Computed values

Within r²SCAN, In8As2Se9 (space group P3) is found to have a high-frequency dielectric constant of 6.88.
Within PBEsol+U, MnCuO3 (space group P-1) is found to have a high-frequency dielectric constant of 9.20, a phonon contribution to the static permittivity of 6.56, a refractive index of 3.03, a birefringence δ of 0.265, a normal-incidence reflectivity from ε_∞ of 0.254 and an α_el of 8.51 Å³ per formula unit.